First-principles data

Ru2PtNi2Al5 (P4/mmm) by DFT-PBEsol -> unit cell volume 128.7 Å³, number of formula units Z 1, volume per atom 12.87 Å³
NaCaNb3Te3O18 (P-3m1) by DFT-r2SCAN -> unit cell volume 346.1 Å³, number of formula units Z 1, volume per atom 13.31 Å³
La2GeI2 (P-3m1) by r2SCAN+D4 -> unit cell volume 191.6 Å³, number of atoms in the cell 5
ZrSiGe2 (P3m1) by DFT-PBEsol -> unit cell volume 290.1 Å³, number of atoms in the cell 12
BAl3P4 (Cc) by DFT-PBEsol -> unit cell volume (32 atoms) 574.6 Å³, volume per atom 17.96 Å³
Li22BeCl24 (P-42m) by DFT-r2SCAN -> unit cell volume 965.4 Å³, number of formula units Z 1
YZnAsO (R-3m) by DFT-r2SCAN -> unit cell volume (hexagonal axes, Z = 6) 417.4 Å³
Ga2SbAs (I-42d) by r2SCAN+rVV10 -> unit cell volume 405.1 Å³, number of formula units Z 4
palladseite (Pd17Se15) by DFT-r2SCAN -> unit cell volume (64 atoms) 1224 Å³, volume per atom 19.12 Å³
V4Si2CN (P-3m1) by MS1 -> unit cell volume (8 atoms) 89.26 Å³
BaAlGaB2O7 (R3) by DFT-PBEsol -> unit cell volume (hexagonal axes) 546.0 Å³, number of formula units Z 3
SrPd2Zn (R-3m) by DFT-r2SCAN -> unit cell volume (hexagonal axes, 36 atoms) 691.9 Å³
Fe4Co3 (R3m) by DFT-r2SCAN -> unit cell volume (hexagonal axes) 239.0 Å³, number of atoms in the cell 21
InGa2As3 (Imm2) by SevenNet-l3i5 (machine-learned potential) -> unit cell volume 307.9 Å³, number of atoms in the cell 12
N (P42/mnm) by r2SCAN+D3(BJ) (remark: doubtful: two programs disagree under rVV10) -> unit cell volume (4 atoms) 84.41 Å³, volume per atom 21.10 Å³
GeSb2Se2Te2 (R-3m) by r2SCAN+SOC -> unit cell volume (hexagonal axes, Z = 3) 574.1 Å³, volume per atom 27.34 Å³